Calculations on amorphous Si85Ca15 oxide with r2SCAN+rVV10 (remark: a learned potential made the glass) yield a density of 2.38 g/cm³.